First-principles data

rhombohedral BiNaSe2 (No. 166) by GGA-PBE => unit cell volume (hexagonal axes, Z = 3) 331.3 Å³